DFT results

hybrid DFT (HSE06) gives Sr2MgZrS5 in Cmc21 an ion-clamped dielectric constant of 5.35, a refractive index of 2.31, an optical birefringence of 0.199, a normal-incidence reflectivity from ε∞ of 0.157 and a clamped-ion polarisability of 30.2 Å³ per formula unit.